First-principles data

Compound	Symmetry	Case	Method	Remark	Result	experimental value
Cu2ScInO4	P-3m1	holes	HSE06 + SOC	-	maximum PF/τ at 300 K 37 ×10¹⁰ W/(m K² s); maximum PF/τ at 600 K 69 ×10¹⁰ W/(m K² s); maximum PF/τ at 900 K 91 ×10¹⁰ W/(m K² s)	-
orthorhombic TaMoRhPt	Pmmm	-	DFT-r2SCAN	-	Bader partial charge averaged over Ta sites 1.35 e; Bader partial charge averaged over Mo sites 0.54 e; Bader partial charge averaged over Rh sites -0.67 e; Bader partial charge averaged over Pt sites -1.22 e	-
triclinic MgMn4O4F6	P1	-	r2SCAN+U	-	enthalpy of formation -2.6 eV atom⁻¹	-
amorphous Hf48Nb22La20Ba10 oxide	-	-	r2SCAN+rVV10	a learned potential made the glass	ρ 7.11 g cm⁻³	-
monoclinic Ag2Ga3Al4	C2/m	-	DFT-r2SCAN	-	N(EF) 0.33 per eV per atom	-
TaMoN(001)/Sb2Te(0001) stack	-	-	r2SCAN+rVV10	-	separation work 0.97 J/m^2; minimum interfacial distance 2.88 Å; contact potential difference Φ(film) − Φ(substrate) -1.54 eV	-
orthorhombic TaV2WB2	Amm2	-	DFT-r2SCAN	-	G 149 GPa; E-modulus 379 GPa	-
TiOI	Pmmn	-	r2SCAN+U+rVV10	-	enthalpy of formation -2.2 eV atom⁻¹	-
tetragonal Y5Ag3	P4/mmm	-	DFT-r2SCAN	-	atomic volume 26 Å3/atom	-
triclinic C8H12N2O5	P-1	-	r2SCAN+rVV10	-	N 2p PDOS per atom integrated over occupied states 3.9; band center ε_2p − E_VBM of occupied N states -4.69 eV	-
tetragonal Ca2PdZn4Ga3	P-4m2	-	DFT-r2SCAN	-	incompressibility 70 GPa	-
tetragonal manganic fluoride	P4/m	-	r2SCAN+U	-	ΔE_hull 19 meV per atom; mass density 3.15 g cm⁻³	MnF3 (triclinic, distorted rhombohedral, P-1): density 3.66 g/cm³ (powder, X-ray diffraction)
tetragonal Hf4ZrC5	I4/m	-	DFT-r2SCAN	-	computed Eg 0.0 eV	-
orthorhombic Ca2VO4Cl	Pbcm	point defect N_O, Wyck. 8e, frac. coords [0.46, 0.23, 0.62]	DD-RSH-CAM	further charges may be stable	E(-1/0) - E_VBM 2.91 eV; E_CBM - E(-1/0) 3.89 eV	-
triclinic CuC3N7H4	P-1	-	r2SCAN+rVV10 shifted to the HSE06 gap	-	computed absorption onset energy minus bandgap 0.13 eV; E_onset (direct absorption, α = 10/μm) 2.64 eV; 589 nm absorption coefficient due to k-conserving transitions 0.00 per μm; ideal PCE at 0.5 μm absorber thickness (direct transitions only) 9.6 %	-
triclinic NiCr2V3(PO4)6	P1	-	r2SCAN+U	-	atomic volume 12 Å3/atom	-
hexagonal LaFeAl9	P6_3/mmc	-	DFT-r2SCAN	-	ρλ along the worst axis 19.8 ×10⁻¹⁶ Ω m²	-
orthorhombic BaSrCu3CmO7	Pmm2	-	r2SCAN+U	-	total magnetization 0.00 μB per formula unit	-
hexagonal ScRu2	P6_3/mmc	-	DFT-r2SCAN	-	average on-site harmonic force constant for scandium 102 N/m; average on-site harmonic force constant for ruthenium 159 N/m	-
Sr4SnI4	C2/m	-	r2SCAN+rVV10	-	distance between the nearest strontium and tin atoms 3.15 Å; distance between the nearest strontium and iodine atoms 3.36 Å	-
cubic In4BiSb3	P-43m	+0.8% [001] uniaxial strain	CAM-B3LYP	-	atomic volume 35 Å3/atom	-
BaLaZrTiN4	P4mm	-	r2SCAN+rVV10	-	atomic volume 16 Å3/atom	-
trigonal MgLaCu2Zn2	P-3m1	-	rSCAN	doubtful: it includes the strain energy of another functional's geometry	enthalpy of formation -0.2 eV atom⁻¹	-
CaLa4Al5	P4/mmm	-	DFT-r2SCAN	-	orbital-resolved DOS at EF for Ca 3d (eV⁻¹ per Ca atom) 0.48; orbital-resolved DOS at EF for La 5d (eV⁻¹ per La atom) 0.67; orbital-resolved DOS at EF for La 4f (eV⁻¹ per La atom) 0.074; orbital-resolved DOS at EF for Al 3p (eV⁻¹ per Al atom) 0.35	-